CsCl-type RhIn (No. 221)
functional: GGA-PBEsol
cell volume: 32.43 Å³
number of formula units Z: 1

Ge3 Os1 Y1 (No. 107)
functional: LDA
cell volume (10 atoms): 184.2 Å³
volume per atom: 18.42 Å³

PbMnO3 (lead manganite) (No. 186)
functional: r2SCAN+U
cell volume: 138.2 Å³
number of formula units Z: 2

Al1 Ga2 In1 S6 (No. 8)
functional: GGA-PBEsol
cell volume: 399.0 Å³
number of atoms in the cell: 20